First-principles data

At the DFT (PBEsol) level, Li2CN2 (I4/mmm) (+5.4% shear strain between [100] and [001]) shows a min. optical phonon freq. at Γ (imag. as negative) of 284.6 cm⁻¹, an isotropic average of the lattice thermal conductivity tensor at room temperature of 15.73 W m-1 K-1, a κ$_L$ (⊥ c, 300 K) of 16.80 W m-1 K-1 and an average lattice thermal conductivity of the isotopically pure crystal at room temperature of 16.00 W m-1 K-1.

According to hybrid DFT (HSE06), PbYCuSe3 (Cmcm) has a calculated min. direct gap of 2.16 eV and a calculated SOC-corrected band gap of 1.66 eV.

At the DFT (r2SCAN) level, Zr$_2$NH$_2$ (P-3m1) shows a magnetization M of 0.00 μ_B/atom.

At the r2SCAN+rVV10 level, 6H-CdCsCl$_3$ shows a calculated Kane energy E$_P$ of the lowest direct interband transition of 0.00 eV.